First-principles data

Compound  Space group  Functional  Specific heat cv at 298 K [J/(g K)]
C2H6O2  P212121  r2SCAN+rVV10  1.34